## monoclinic Ga3PAs2 (C2, no. 5), (100) slab, 5.9 Å film
MACE-MPA-0 (machine-learned potential) results
surface energy per unit area: 0.67 J/m²

## chalcopyrite GaInSb2, (101) slab, outermost layer a half layer of Sb, subsurface In
r2SCAN+rVV10 results
surface energy per unit area: 0.72 J/m²

## orthorhombic IrY2O6 (P2_12_12_1, no. 19), (100) slab
r2SCAN results
surface energy per unit area: 1.05 J/m²

## cubic Ge5Si3 (P-43m, no. 215), (100) slab
r2SCAN results
surface energy per unit area: 1.36 J/m²

## UFeSi (Pnma), (100) surface, ending in Si over Fe
r2SCAN results
surface energy per unit area: 1.66 J/m²

## orthorhombic Ni2TaTe2 (Pnma, no. 62), (001) slab, no spin
r2SCAN+rVV10 results
surface energy per unit area: 0.19 J/m²

## Zn2Ge3O8 (P4332), (100) surface, ending in half a plane of Zn over Ge3O8, 2 Zn, Ge3O8, 2 Zn, Ge3O8 and 2 Zn
r2SCAN results
surface energy per unit area: 1.20 J/m²

## monoclinic RuCa3O6 (P2_1/c, no. 14), (111) slab
r2SCAN results
surface energy per unit area: 0.93 J/m²